ZrNbSe4 (C2/m) by r²SCAN+rVV10 -> unscreened plasma energy of free electrons 3.22 eV, least unscreened plasma energy over polarisations 1.20 eV, lowest plasmon 19.69 eV, sunlight absorbed by an opaque piece 62 %, daylight through a 10 nm film 51 %, width of hyperbolic range 0.32 eV
Ca2Ni4AlGe3 (P-4m2) by DFT-r2SCAN -> unscreened plasma energy of free electrons 4.67 eV, least unscreened plasma energy over polarisations 3.82 eV, lowest plasmon 15.65 eV, plasmonic quality −ε1/ε2 at 633 nm 0.49, sunlight absorbed by an opaque piece 35 %, daylight through a 10 nm film 36 %
La6BiSe3S2 (C2/m) by r²SCAN+rVV10 -> unscreened plasma energy of free electrons 3.42 eV, least unscreened plasma energy over polarisations 3.08 eV, lowest plasmon 11.16 eV, sunlight absorbed by an opaque piece 53 %, daylight through a 10 nm film 64 %, width of hyperbolic range 0.00 eV
PPdRh (#216) by DFT-r2SCAN -> unscreened plasma energy of free electrons 5.42 eV, lowest plasmon 21.04 eV, plasmonic quality −ε1/ε2 at 633 nm 0.27, sunlight absorbed by an opaque piece 43 %, daylight through a 10 nm film 34 %, mean interband ε2 from 800 to 2500 nm 22
FeIrScZr (#216) by DFT-r2SCAN -> unscreened plasma energy of free electrons 3.85 eV, lowest plasmon 13.07 eV, sunlight absorbed by an opaque piece 45 %, daylight through a 10 nm film 22 %, mean interband ε2 from 800 to 2500 nm 33
Ca3Pt4Ge4 (Immm) by DFT-r2SCAN -> unscreened plasma energy of free electrons 3.46 eV, least unscreened plasma energy over polarisations 3.06 eV, lowest plasmon 14.71 eV, sunlight absorbed by an opaque piece 50 %, daylight through a 10 nm film 30 %, width of hyperbolic range 0.00 eV
BaIn (#51) by DFT-r2SCAN -> unscreened plasma energy of free electrons 3.37 eV, least unscreened plasma energy over polarisations 1.98 eV, lowest plasmon 9.52 eV, sunlight absorbed by an opaque piece 45 %, daylight through a 10 nm film 23 %, width of hyperbolic range 0.06 eV
InPtSn (#216) by DFT-r2SCAN -> unscreened plasma energy of free electrons 6.79 eV, lowest plasmon 13.53 eV, plasmonic quality −ε1/ε2 at 633 nm 0.09, sunlight absorbed by an opaque piece 35 %, daylight through a 10 nm film 27 %, mean interband ε2 from 800 to 2500 nm 20